Formula, Space group, System, Theory, Remark, Result
YbLu2Po4, P2/m, -, r²SCAN+rVV10, -, mean Bader charge on ytterbium atoms 1.41 e; mean Bader charge on lutetium atoms 1.73 e; mean Bader charge on polonium atoms -1.22 e
AlInAs₂(100) [zincblende (110)]/GaSb(110) interface, -, -, r²SCAN+rVV10 with dielectric-dependent hybrid r²SCAN band edges, not checked against measurements, valence band lineup (film measured from the substrate) -0.98 eV; conduction band lineup (film measured from the substrate) 0.04 eV
C₇H₄N₂O₂S₂, "P2₁/c, No. 14", -, r²SCAN+rVV10, -, energy separation ΔE to the next valence band 0.00 eV
GaSiSe, "R-3m, No. 166", 600 K, r²SCAN+rVV10, -, median mean free path of heat-carrying phonons 81 nm; median phonon group velocity (heat-carrying modes) 2.5 km s⁻¹; median phonon lifetime (heat-carrying modes) 31 ps